Simulation summary

- Y3Co4 in No. 71: r2SCAN+DMFT at 600 K with a fixed double counting, paramagnetic, from the conductivity under 0.5 eV plasma energy from the DMFT conductivity integrated up to 0.5 eV 3.26 eV
- Ti2VO4 in No. 15, double counting: fixed, bands: r2scan, kelvin: 600, wavelength: 633: r2SCAN+DMFT at 600 K with no U on the anions and a fixed double counting, paramagnetic, from the conductivity under 0.5 eV (remark: as a metal, which may be false) plasma energy from the DMFT conductivity integrated up to 0.5 eV 2.55 eV
- Sc12Co6Sn in No. 204: r2SCAN+DMFT at 600 K with a fixed double counting, paramagnetic, from the conductivity under 0.5 eV plasma energy from the DMFT conductivity integrated up to 0.5 eV 3.14 eV